1. Cu2S2TeZr (space group C2/m): DFT (r2SCAN) hull distance 52 meV/atom, energy of cohesion 4.50 eV atom⁻¹, D_calc 5.00 g/cm³, formation energy with SOC -0.883 eV atom⁻¹
2. CrVO4-type VPO4 (space group Cmcm): r2SCAN+U hull distance 0.0 meV/atom, D_calc 3.75 g/cm³
3. PS2SeZn (space group C2/m), conduction electrons: r2SCAN+SOC highest power factor normalised by the relaxation time at room temperature with a Seebeck coefficient of magnitude no less than 100 microvolts per K 2.5 ×10¹⁰ W/(m K² s)
4. AlFeN4ScV (space group Cm): DFT (r2SCAN) largest site-resolved magnetic moment 3.18 μB, saturation magnetic polarisation J_s 0.00 T, magnitude of the spin polarization at the Fermi level 0.00 %